A hydrogen interstitial in NaBa4Sb3O12 (Im-3m) (optimal growth conditions for forming the defect) was studied in r2SCAN with HSE06 band edges, where its energy of formation for net charge +1 with the electron chemical potential at the VBM equals -1.76 eV and its energy of formation for net charge -1 with the electron chemical potential at the VBM equals 5.14 eV.
Nickel on the zinc site in ZnAlAsSe (R3m) (optimal growth conditions for forming the defect) was studied in r2SCAN with HSE06 band edges, where its energy of formation for net charge +1 with the electron chemical potential at the VBM equals 1.37 eV, its energy of formation for net charge 0 with the electron chemical potential at the VBM equals 1.16 eV, its energy of formation for net charge -1 with the electron chemical potential at the VBM equals 2.60 eV and its energy of formation for net charge -2 with the electron chemical potential at the VBM equals 5.22 eV.
Interstitial N in ThNBr (P4/nmm) (in the growth that favours it most) was studied in r2SCAN+rVV10 with HSE06 band edges (remark: further charges may be stable), where its energy of formation for net charge -1 with the electron chemical potential at the VBM equals 5.58 eV, its energy of formation for net charge -2 with the electron chemical potential at the VBM equals 9.56 eV and its energy of formation for net charge -3 with the electron chemical potential at the VBM equals 12.21 eV.
Within r2SCAN with HSE06 band edges, a tin-site vacancy in Cu6Zn3Sn3Se4S8 (Cm) (at (0.33, 0, 0.17) on Wyckoff site 2a, growth optimized to form this defect) is found to have an energy of formation for net charge +2 with the electron chemical potential at the VBM of 3.19 eV, an energy of formation for net charge 0 with the electron chemical potential at the VBM of 3.48 eV, an energy of formation for net charge -3 with the electron chemical potential at the VBM of 5.48 eV and an energy of formation for net charge -4 with the electron chemical potential at the VBM of 7.03 eV.
Within r2SCAN+rVV10 with HSE06 band edges, iron on the scandium site in Sc2Te3 (Fddd) (16g (0.12, 0.12, 0.04), in the defect's most favourable growth limit) is found to have an energy of formation for net charge +1 with the electron chemical potential at the VBM of 1.16 eV, an energy of formation for net charge 0 with the electron chemical potential at the VBM of 0.87 eV, an energy of formation for net charge -1 with the electron chemical potential at the VBM of 1.04 eV and an energy of formation for net charge -2 with the electron chemical potential at the VBM of 1.82 eV.
Within r2SCAN with HSE06 band edges, a manganese interstitial in hexagonal GaN (optimal growth conditions for forming the defect) is found to have an energy of formation for net charge +1 with the electron chemical potential at the VBM of 3.56 eV and an energy of formation for net charge 0 with the electron chemical potential at the VBM of 6.46 eV.
Within r2SCAN+rVV10 with HSE06 band edges, phosphorus on the sulfur site in wurtzite CdS (P63mc) (optimal growth conditions for forming the defect) (remark: further charges may be stable) is found to have an energy of formation for net charge +3 with the electron chemical potential at the VBM of 0.38 eV, an energy of formation for net charge +2 with the electron chemical potential at the VBM of 0.80 eV, an energy of formation for net charge +1 with the electron chemical potential at the VBM of 1.10 eV, an energy of formation for net charge 0 with the electron chemical potential at the VBM of 1.41 eV and an energy of formation for net charge -1 with the electron chemical potential at the VBM of 2.27 eV.
Within r2SCAN+rVV10 with HSE06 band edges, interstitial O in Au(SeO3)Cl (P-1) (in equilibrium with the phases into which the crystal would decompose) (remark: further charges may be stable) is found to have an energy of formation for net charge +1 with the electron chemical potential at the VBM of 1.47 eV and an energy of formation for net charge 0 with the electron chemical potential at the VBM of 2.01 eV.
Within r2SCAN+rVV10 with HSE06 band edges, sulfur on the chlorine site in AgAuCl4 (C2/c) (8f site at (0.12, 0.02, 0.41), in equilibrium with the host's decomposition products) is found to have an energy of formation for net charge 0 with the electron chemical potential at the VBM of 0.90 eV and an energy of formation for net charge -1 with the electron chemical potential at the VBM of 2.61 eV.
Within r2SCAN with HSE06 band edges, fluorine on the oxygen site in Ca2ZrTiSi2O10 (P-1) (Wyckoff position 2i (0.39, 0.24, 0.57), at the chemical potential limit that most favours the defect) (remark: further charges may be stable) is found to have an energy of formation for net charge +1 with the electron chemical potential at the VBM of -2.74 eV and an energy of formation for net charge 0 with the electron chemical potential at the VBM of 1.06 eV.
Within r2SCAN with HSE06 band edges, interstitial H in CaMg3GeN4 (Cm) (in equilibrium with the phases into which the crystal would decompose) (remark: further charges may be stable) is found to have an energy of formation for net charge +1 with the electron chemical potential at the VBM of -0.36 eV and an energy of formation for net charge -1 with the electron chemical potential at the VBM of 3.71 eV.
Within r2SCAN with HSE06 band edges, interstitial germanium in tetragonal Er2Ge2O7 (optimal growth conditions for forming the defect) (remark: further charges may be stable) is found to have an energy of formation for net charge +4 with the electron chemical potential at the VBM of -7.65 eV, an energy of formation for net charge +3 with the electron chemical potential at the VBM of -4.95 eV, an energy of formation for net charge +2 with the electron chemical potential at the VBM of -2.75 eV and an energy of formation for net charge 0 with the electron chemical potential at the VBM of 4.79 eV.
Within r2SCAN+rVV10 with HSE06 band edges, Nb on Hf's site in Tl2HfSe3 (P21/m) (in the growth that favours it most) is found to have an energy of formation for net charge +1 with the electron chemical potential at the VBM of 0.47 eV, an energy of formation for net charge 0 with the electron chemical potential at the VBM of 0.65 eV, an energy of formation for net charge -1 with the electron chemical potential at the VBM of 1.29 eV, an energy of formation for net charge -2 with the electron chemical potential at the VBM of 2.25 eV and an energy of formation for net charge -3 with the electron chemical potential at the VBM of 3.61 eV.
Within r2SCAN with HSE06 band edges, lithium on the calcium site in orthorhombic Ca2Si (Pnma) (growth environment most conducive to this defect, lattice site 4c (0.15, 0.25, 0.58)) is found to have an energy of formation for net charge 0 with the electron chemical potential at the VBM of 0.67 eV and an energy of formation for net charge -1 with the electron chemical potential at the VBM of 0.68 eV.
Within r2SCAN+rVV10 with HSE06 band edges, Nd on Ge's site in alpha-GeSe (Pnma) (in the growth that favours it most) (remark: further charges may be stable) is found to have an energy of formation for net charge +1 with the electron chemical potential at the VBM of 0.35 eV and an energy of formation for net charge 0 with the electron chemical potential at the VBM of 1.70 eV.
Within r2SCAN with HSE06 band edges, silicon on the carbon site in Mg2C3 (C2/m) (at (0, 0, 0) on Wyckoff site 2a, growth optimized to form this defect) is found to have an energy of formation for net charge 0 with the electron chemical potential at the VBM of 2.88 eV, an energy of formation for net charge -1 with the electron chemical potential at the VBM of 4.58 eV and an energy of formation for net charge -2 with the electron chemical potential at the VBM of 6.69 eV.
Within r2SCAN with HSE06 band edges, S vacancy in Cu2Al2Se3S (C2) (in the growth that favours it most) is found to have an energy of formation for net charge +2 with the electron chemical potential at the VBM of 1.40 eV, an energy of formation for net charge 0 with the electron chemical potential at the VBM of 2.09 eV, an energy of formation for net charge -1 with the electron chemical potential at the VBM of 3.93 eV, an energy of formation for net charge -2 with the electron chemical potential at the VBM of 6.31 eV and an energy of formation for net charge -3 with the electron chemical potential at the VBM of 9.59 eV.
Sodium on the calcium site in double perovskite NaCa2IO6 (μi fixed by the host's decomposition phases) was studied in r2SCAN with HSE06 band edges (remark: further charges may be stable), where its energy of formation for net charge +1 with the electron chemical potential at the VBM equals 2.35 eV, its energy of formation for net charge 0 with the electron chemical potential at the VBM equals 1.56 eV and its energy of formation for net charge -1 with the electron chemical potential at the VBM equals 3.04 eV.
Within r2SCAN with HSE06 band edges, beryllium on the boron site in Ba2BN2F (Pnma) (optimal growth conditions for forming the defect) is found to have an energy of formation for net charge 0 with the electron chemical potential at the VBM of 1.90 eV and an energy of formation for net charge -1 with the electron chemical potential at the VBM of 2.91 eV.
Within r2SCAN+rVV10 with HSE06 band edges, a hydrogen interstitial in ordered Sr0.5Ca0.5Se (P4/nmm) (optimal growth conditions for forming the defect) is found to have an energy of formation for net charge +1 with the electron chemical potential at the VBM of 0.51 eV, an energy of formation for net charge 0 with the electron chemical potential at the VBM of 2.56 eV and an energy of formation for net charge -1 with the electron chemical potential at the VBM of 3.75 eV.
Within r2SCAN with HSE06 band edges, sodium on the potassium site in KNaNdTaO5 (P4/nmm) (optimal growth conditions for forming the defect) is found to have an energy of formation for net charge 0 with the electron chemical potential at the VBM of 0.52 eV.
Chlorine on the oxygen site in HfAs2O7 (P21/c) (at (0.4, 0.22, 0.91), Wyckoff 4e, for the growth condition that minimizes the defect's E_f) was studied in r2SCAN with HSE06 band edges, where its energy of formation for net charge +1 with the electron chemical potential at the VBM equals -1.37 eV, its energy of formation for net charge 0 with the electron chemical potential at the VBM equals 2.43 eV and its energy of formation for net charge -1 with the electron chemical potential at the VBM equals 5.17 eV.
Interstitial chromium in AgBiCr2O8 (I-4) (μi fixed by the host's decomposition phases) was studied in r2SCAN with HSE06 band edges (remark: further charges may be stable; By its imaginary polar vibration the perfect crystal would distort at 0 K, and these numbers are for the undistorted form), where its energy of formation for net charge 0 with the electron chemical potential at the VBM equals 2.48 eV.
Te vacancy in AgInTeS (Cc) (in the growth that favours it most) was studied in r2SCAN+rVV10 with HSE06 band edges, where its energy of formation for net charge +2 with the electron chemical potential at the VBM equals 1.27 eV, its energy of formation for net charge 0 with the electron chemical potential at the VBM equals 1.64 eV, its energy of formation for net charge -1 with the electron chemical potential at the VBM equals 3.06 eV and its energy of formation for net charge -2 with the electron chemical potential at the VBM equals 4.06 eV.